Simulation summary

Formula & Space group & Method & Result \\
\hline
Mg2Pd3Ga2 & C2/m, no. 12 & DFT (r2SCAN) & Pd 4d projected DOS at the Fermi level (states/eV per Pd atom) 0.18; Ga 4s projected DOS at the Fermi level (states/eV per Ga atom) 0.062; Ga 4p projected DOS at the Fermi level (states/eV per Ga atom) 0.40 \\
NiZr2N2 & I4/mmm, no. 139 & DFT (r2SCAN) & ε2^inter(3 eV) 8.8; ε2^inter(5 eV) 11 \\